According to DFT (r2SCAN), AgF5Si [C2/c] has a bulk modulus B_0 of 42 GPa. According to DFT (r2SCAN), the uranium cobalt silicide UCo2Si2 [I4/mmm] has a crystal density of 9.26 g/cm³, an E_hull (compound itself excluded from the hull) of -112 meV atom⁻¹, a cohesive energy E_c of 5.47 eV per atom and an electronic density of states at the Fermi level N(E_F) of 0.55 per eV per atom. At the DFT (r2SCAN) level, INaO6Pd [P-31c] shows an E_hull of 0.0 meV atom⁻¹, a cohesive energy E_c of 3.31 eV per atom, a crystal density of 5.01 g/cm³ and a SOC-corrected formation energy of -0.697 eV per atom. According to r²SCAN+rVV10, I4/m Hf5Te4(100) on Pca21 ZrO2(110), fit 2 (remark: this method failed a lab check: work of separation) has an interfacial work of separation of 1.08 J m⁻². According to hybrid DFT (HSE06), the cesium lanthanum uranium selenide Cs2LaUSe4 [P2/m] has a calculated bandgap of 0.92 eV. According to r²SCAN+rVV10, bilayer InGeTe3 (remark: this method failed a lab check: work of separation) has a work of adhesion of 0.262 J m⁻². At the DFT-PBEsol level, MgHg2Te3 [Cc] (remark: doubtful: the gap is so narrow that the bands may be inverted) shows a m_e* of 0.03 m_0. At the DFT-PBEsol level, Al2GaGePtSc3Sn [Ima2] shows a ΔE_f of -0.82 eV per atom. According to hybrid DFT (HSE06), Ge6PbSi [I-4] has a ΔE_f of 0.11 eV per atom. At the DFT (r2SCAN) level, Ba3Sn [P63/m] shows a total magnetic moment per atom of 0.00 Bohr magnetons per atom. According to DFT (r2SCAN), the V-Pt-Sn compound VPt6Sn [P4/mmm] has an average Bader volume per V atom of 9.1 Å³, an average Bader volume per Pt atom of 17.0 Å³ and an average Bader volume per Sn atom of 13.7 Å³. According to hybrid DFT (HSE06), electron carriers in Er-Cu-Pb compound ErCuPb [P63mc] has a thermopower S with 1e+18 carriers/cm³ at 600 K of -19 μV K⁻¹, a thermopower S with 1e+19 carriers/cm³ at 600 K of -20 μV K⁻¹, a thermopower S with 1e+20 carriers/cm³ at 600 K of -20 μV K⁻¹ and a thermopower S with 1e+21 carriers/cm³ at 600 K of -20 μV K⁻¹.